At the a learned potential, quasi-harmonic to first order, on a structure that the potential relaxed and DFT didn't level, Cs2CaHgF6 (#225) shows a thermal expansion along c at 300 K by a learned potential of 13.2 10⁻⁶/K.